Calculated properties

crystal  space group  theory  result
rhombohedral LaOF  -  r2SCAN  volume of the conventional unit cell (hexagonal axes) 287.1 Å³; number of atoms in the cell 18; volume per atom 15.95 Å³
TaSe2  Fmm2  rVV10  unit cell volume (12 atoms) 277.4 Å³
BaCaTe$_{2}$  No. 123  vdW-DF-C09  unit cell volume 149.1 Å³; number of formula units Z 1; volume per atom 37.28 Å³
Ti$_{3}$Mo$_{2}$Co  No. 123  PBEsol  volume of the conventional unit cell 86.60 Å³; number of atoms in the cell 6
Sr2CrO3  Immm  PBE  unit cell volume 180.1 Å³; number of atoms in the cell 12
Y2Mg3Ag  Pmm2  r2SCAN  unit-cell volume (6 atoms) 149.7 Å³
YGa2N3  P3m1  PBE  unit cell volume (Z = 2) 166.6 Å³
Gd$_{3}$Y$_{2}$Pt$_{2}$In  No. 121  r2SCAN  unit cell volume (Z = 4) 845.8 Å³; volume per atom 26.43 Å³